Calculated properties

r2SCAN run on Ba3Fe4Zn2As4P2 (space group I4mm) finished: volume of the unit cell = 637.5 Å³, number of formula units Z = 2
PBEsol run on Nb2S (space group P4/nmm, No. 129) finished: volume of the unit cell = 98.94 Å³, number of atoms in the cell = 6
SevenNet-0+D3(BJ) (machine-learned potential) run on Rb2K2Zn2SiGe (space group Amm2, No. 38) finished: volume of the unit cell = 498.3 Å³, number of formula units Z = 2
PBEsol run on Ga3BN2P2 (space group P-4m2, No. 115) finished: volume of the unit cell = 106.7 Å³, number of atoms in the cell = 8
r2SCAN run on Ti6MoAl3 (space group P2_1/m, No. 11) finished: volume of the unit cell (20 atoms) = 327.4 Å³
r2SCAN run on LaMnGe3 (space group P6_3/mmc, No. 194) finished: volume of the unit cell = 200.8 Å³, number of formula units Z = 2, volume per atom = 20.08 Å³
rigid-ion Morse (force field) run on Ca3Ni2O5 (space group Immm, No. 71) (remark: doubtful: it relaxed to a cell whose proportions differ from the given one's by over 8%) finished: volume of the unit cell (Z = 2) = 249.9 Å³, volume per atom = 12.49 Å³
HSE06 run on CuCd2InS4 (space group I-42m) finished: volume of the unit cell = 375.7 Å³, number of atoms in the cell = 16